cubic CrN was studied in BLYP, where its conventional cell volume equals 73.20 Å³, its number of formula units Z equals 4 and its volume per atom equals 9.150 Å³.

Within r²SCAN, B₂C₂Ti₃ (R-3m) is found to have a conventional cell volume (hexagonal axes, Z = 3) of 198.9 Å³.

TbPdTl (P-62m) was studied in r²SCAN, where its unit-cell volume equals 199.3 Å³, its number of formula units Z equals 3 and its volume per atom equals 22.14 Å³.

Within r²SCAN, ordered Hf₀.₅Zr₀.₅N (R-3m) is found to have a cell volume V (hexagonal axes) of 142.1 Å³ and a number of atoms in the cell of 12.

Within r²SCAN+U, Ag₂K₂O₇V₂ (C2/m) is found to have a cell volume V of 427.4 Å³ and a number of atoms in the cell of 26.

Cs2TlAlAs2 (Ibam) was studied in r²SCAN+rVV10, where its unit cell volume (Z = 4) equals 790.6 Å³ and its volume per atom equals 32.94 Å³.

Within r²SCAN, Co5Al4Pb (P4/mmm) is found to have a unit cell volume of 124.0 Å³ and a number of atoms in the cell of 10.

Pb₅S₂Se₂Te (R3m) was studied in r²SCAN, where its unit cell volume (hexagonal axes) equals 878.7 Å³ and its number of formula units Z equals 3.

S₂Zr (P-3m1) was studied in DFT-LDA, where its conventional cell volume equals 62.73 Å³, its number of atoms in the cell equals 3 and its volume per atom equals 20.91 Å³.

CsKLi₂S₄Sn₂ (Cm) was studied in MACE-MPA-0 (machine-learned potential), where its cell volume V equals 586.6 Å³ and its number of formula units Z equals 2.

Within GGA-PBE, AsBiF₁₂Li₂ (P-1) is found to have a conventional cell volume (Z = 1) of 228.0 Å³.

Within HSEsol, Zr6Ta3IrRh2 (Cmmm) is found to have a conventional cell volume (24 atoms) of 442.9 Å³ and a volume per atom of 18.46 Å³.